Compound; Symmetry; Method; Result
CdLaZnIn2; I-4m2; r2SCAN+SOC; cell volume (Z = 2) 247.1 Å³
C₆H₆AgClN₄O₄; P1̄, #2; r2SCAN+rVV10; "cell volume 473.0 Å³; number of formula units Z 2"